First-principles data

compound	space group	case	functional	electronic specific heat coefficient C$_{el}$/T [mJ/(mol K²)]
CoSi2Al6	P-62m	on the lattice of CoGa2Al6	PBEsol+DMFT	9.567
W$_{3}$VC$_{4}$	No. 38	-	PBEsol+DMFT	9.472